TlSn<sub>2</sub>VCl<sub>8</sub> [P-1] | r2SCAN+U+rVV10 | modulus of the V atomic spin moment with SO coupling 1.74 μ_B | total spin mag. moment incl. SO coupling 2.00 μB per formula unit